According to HSE06+SOC, holes in Li2Sb in P-62c has a Seebeck coefficient at room temperature and a carrier concentration of 1e+18 cm⁻³ of 8 uV/K, a Seebeck coefficient at room temperature and a carrier concentration of 1e+19 cm⁻³ of 7 uV/K, a Seebeck coefficient at room temperature and a carrier concentration of 1e+20 cm⁻³ of 4 uV/K and a Seebeck coefficient at room temperature and a carrier concentration of 1e+21 cm⁻³ of 8 uV/K.